ScZr$_2$Ru$_4$Ga (space group R-3m)
functional: r²SCAN
a-axis resistivity at 300 K: 15 micro-ohm cm
electrical resistivity along the c axis at 300 K: 13 micro-ohm cm

Rb$_2$Hg$_7$ (space group P-3m1)
functional: PBEsol with spin–orbit coupling
a-axis resistivity at 300 K: 51 micro-ohm cm
electrical resistivity along the c axis at 300 K: 56 micro-ohm cm

La$_2$CuSb$_4$ (space group P-4m2)
functional: r²SCAN
a-axis resistivity at 300 K: 19 micro-ohm cm
electrical resistivity along the c axis at 300 K: 280 micro-ohm cm

SrPtAs (space group P6$_3$/mmc)
functional: r²SCAN
a-axis resistivity at 300 K: 33 micro-ohm cm
electrical resistivity along the c axis at 300 K: 480 micro-ohm cm